Computed values

| Crystal | Space group | Method | Remark | Result |
|---|---|---|---|---|
| Pd3Tl | P63/mmc | r2SCAN meta-GGA | - | cell volume (8 atoms) 132.8 Å³ |
| MgZnSi2P4 | I-4 | r2SCAN meta-GGA | - | unit cell volume 318.4 Å³; number of atoms in the cell 16 |
| marcasite-type RuP2 | - | r2SCAN meta-GGA | - | volume of the conventional unit cell (Z = 2) 87.42 Å³; volume per atom 14.57 Å³ |
| HfGe2 | Cmcm | DFT (PBE) | - | volume of the unit cell (12 atoms) 217.8 Å³ |
| B2 NpTe | - | DFT (PBEsol) | - | unit-cell volume (2 atoms) 50.42 Å³ |
| PbBi2Nb2S4 | R-3m | r2SCAN+rVV10 | - | unit cell volume (hexagonal axes, Z = 3) 614.5 Å³ |
| TaTcIrAl | F-43m | DFT (PBEsol) | - | conventional cell volume 235.3 Å³; number of atoms in the cell 16 |
| MoSTe | F-43m | DFT (PBE) | - | unit cell volume (Z = 16) 1099 Å³ |
| Nb4TaMo | P-3m1 | DFT (PBEsol) | - | unit-cell volume (Z = 1) 102.6 Å³ |
| Ca3Al | Fm-3m | DFT (PBEsol) | - | unit cell volume 481.0 Å³; number of atoms in the cell 16 |
| RbHS | P4/nmm | r2SCAN meta-GGA | - | volume of the conventional unit cell 142.3 Å³; number of formula units Z 2 |
| Mn2Ni3Ag | P4/mmm | DFT (PBEsol) | - | unit-cell volume 73.52 Å³; number of formula units Z 1; volume per atom 12.25 Å³ |
| TaNbAsSb | Cm | r2SCAN meta-GGA | - | unit-cell volume 308.9 Å³; number of formula units Z 4 |
| HfNb3C4 | Pm-3m | DFT (PBEsol) | - | volume of the conventional unit cell (Z = 1) 90.16 Å³; volume per atom 11.27 Å³ |
| CaZnO2 | R3m | rigid-ion Morse (force field) | - | unit-cell volume (hexagonal axes) 178.8 Å³; number of formula units Z 3 |
| Ge3Si | R3m | GFN1-xTB (tight binding) | - | unit cell volume (hexagonal axes) 284.8 Å³; number of atoms in the cell 12 |
| BaCaSn2O6 | Fm-3m | SevenNet-0 (machine-learned potential) | - | volume of the unit cell (40 atoms) 563.8 Å³ |
| LiV4Zn3 | C2/m | r2SCAN meta-GGA | - | unit cell volume (32 atoms) 430.1 Å³; volume per atom 13.44 Å³ |
| Mg2Ga8Al | P4/mmm | r2SCAN meta-GGA | - | unit cell volume (11 atoms) 199.9 Å³ |
| NiO | R-3m | rigid-ion Morse (force field) | - | unit cell volume (hexagonal axes) 55.16 Å³; number of formula units Z 3; volume per atom 9.193 Å³ |
| farringtonite (Mg3(PO4)2) | - | optB88-vdW | - | cell volume 320.8 Å³; number of atoms in the cell 26 |
| YCd | R-3m | DFT (PBEsol) | - | unit cell volume (hexagonal axes, Z = 3) 150.8 Å³ |
| RuO2 | Pa-3 | optB88-vdW | - | unit cell volume (Z = 4) 115.7 Å³ |
| AuCrF7 | P-1 | r2SCAN+U+rVV10 | - | unit-cell volume 231.1 Å³; number of atoms in the cell 18 |
| CaAl3 | Fm-3m | DFT-LDA | - | unit-cell volume 308.5 Å³; number of atoms in the cell 16 |
| C2H6ClN5 | P212121 | r2SCAN+rVV10 | - | volume of the unit cell 590.2 Å³; number of atoms in the cell 56; volume per atom 10.54 Å³ |
| HfTiO4 | Pmmm | LAK | - | cell volume 140.2 Å³; number of atoms in the cell 12; volume per atom 11.69 Å³ |
| brannerite-type ZnV2O6 | - | DFT (PBEsol) | - | unit cell volume (Z = 2) 196.6 Å³ |
| Fe3O4 | C2/m | r2SCAN+U | - | volume of the conventional unit cell 612.6 Å³; number of atoms in the cell 56; volume per atom 10.94 Å³ |
| UAsTe | I4/mmm | DFT-LDA | - | cell volume 276.4 Å³; number of atoms in the cell 12; volume per atom 23.03 Å³ |
| Co2Al2Cu | R3m | r2SCAN meta-GGA | doubtful | volume of the unit cell (hexagonal axes, Z = 3) 185.1 Å³ |
| Li4AgAu3S4 | C2/m | r2SCAN meta-GGA | - | conventional cell volume (24 atoms) 459.4 Å³ |